Simulation summary

1. AlS (P63/mmc): r2SCAN+rVV10 unit cell volume (8 atoms) 174.9 Å³
2. NbNiCuAl (P63mc): HISS unit cell volume (8 atoms) 109.0 Å³
3. Mo2TiSiC4 (P3m1, #156): SevenNet-0 (machine-learned potential) (remark: doubtful: it relaxed to a cell whose proportions differ from the given one's by over 8%) unit cell volume 98.38 Å³, number of atoms in the cell 8
4. cesium lithium arsenide (CsLi2As) (Pmmn, #59): r2SCAN meta-GGA unit cell volume 215.3 Å³, number of formula units Z 2
5. titanium gallium antimonide (Ti10Ga3Sb3) (Fmm2, #42): r2SCAN meta-GGA unit cell volume 1107 Å³, number of formula units Z 4
6. NiAg intermetallic (R-3m, #166): DFT (PBEsol) unit cell volume (hexagonal axes, Z = 3) 81.29 Å³
7. Ge3Se4 (C2/m, #12): r2SCAN+rVV10 unit cell volume 316.5 Å³, number of atoms in the cell 14, volume per atom 22.61 Å³
8. RhAu5Zn8 intermetallic (I-4, #82): r2SCAN meta-GGA unit cell volume (28 atoms) 450.0 Å³
9. PtAu (P4/mmm): MACE-MPA-0 (machine-learned potential) unit cell volume 33.50 Å³, number of formula units Z 1
10. LaGaO3 (Pm-3m): r2SCAN meta-GGA unit cell volume (Z = 1) 58.53 Å³, volume per atom 11.71 Å³
11. iridium germanide (Ir4Ge3) (Pnma, #62): r2SCAN meta-GGA unit cell volume 420.3 Å³, number of atoms in the cell 28
12. rhombohedral trimethylindium (C3H9In): r2SCAN+rVV10 unit cell volume (hexagonal axes) 2588 Å³, number of formula units Z 18
13. Al2B4N5P (P3m1): rev-vdW-DF2 unit cell volume (12 atoms) 143.8 Å³
14. V7Se12 (C2/m): r2SCAN+rVV10 unit cell volume 748.6 Å³, number of formula units Z 2
15. ZnPtSn intermetallic (F-43m, #216): SCAN+rVV10 unit cell volume (Z = 4) 226.8 Å³, volume per atom 18.90 Å³
16. PuCm6O12 (R-3, #148): r2SCAN+U unit cell volume (hexagonal axes) 864.7 Å³, number of atoms in the cell 57